DFT results

Calculations on tetragonal CsNbO3 (caesium niobate) (#99) with SevenNet-l3i5 (machine-learned potential) yield a cell volume of 94.74 Å³, a number of formula units Z of 1 and a volume per atom of 18.95 Å³.
With r²SCAN, we obtain for orthorhombic Pt5Cu3 (#65) a cell volume (16 atoms) of 223.8 Å³.